Simulation summary

[TM] Ru2IrRhCo5Pt [Cm, monoclinic] (remark: another spin order may be lower): net magnetic moment = 8.31 μB/formula unit
[r2SCAN+rVV10] Cs2Ir9Al7Sb2 [P4/nmm, tetragonal]: total magnetic moment per formula unit = 0.00 μB
[r2SCAN+rVV10] CsCuF3 [P4/mbm, tetragonal] (remark: other calculations of this phase find no net moment): total spin moment per formula unit = 1.0 μB
[r2SCAN+rVV10] NiTeI6 [R3, rhombohedral]: net magnetic moment per formula unit = 0.00 μB
[PBE0] CaNi3SiGe3O12 [R-3] (remark: another spin order may be lower): net magnetic moment per formula unit = 6.0 μB
[r2SCAN+rVV10] Y3RuSb6 [P1, triclinic] (remark: the magnetic order is undecided): net moment = 0.09 μB/formula unit
[r²SCAN] Hf12C7N4 [P3m1]: magnetic moment per formula unit = 0.00 μB
[r2SCAN+rVV10] WO2 [Pbcn]: net moment per formula unit = 0.00 μB
[r²SCAN] Zr6RhIn2 [P-62m, hexagonal]: net moment = 1.31 μB/formula unit
[r²SCAN] FeCr2N4 [Fd-3m, cubic]: magnetic moment = 7.94 μB/formula unit
[r²SCAN] Mn3PdGa8 [P4/mmm]: total magnetic moment = 1.55 μB/formula unit
[HSE] cobalt(II) chromite spinel: total magnetic moment = 3.00 μB per formula unit